Computed values

Task: estimate the PET-OMAD-S (machine-learned potential) result for Cl5 Cs2 Ge1 I1 [I4mm, no. 107].
Answer: lowest ω_opt(Γ) (< 0 if imaginary) 35.98 cm-1

Task: estimate the PET-OMat-S (machine-learned potential) result for Co2 Cu1 Zr2 [Immm, no. 71].
Answer: lowest ω_opt(Γ) (< 0 if imaginary) 128.3 cm-1

Task: estimate the SevenNet-0 (machine-learned potential) result for TaRu3B [Pm-3m].
Answer: lowest ω_opt(Γ) (< 0 if imaginary) 12.14 cm-1

Task: estimate the SG4 result for pyrite-type PdSe2.
Answer: lowest ω_opt(Γ) (< 0 if imaginary) 59.26 cm-1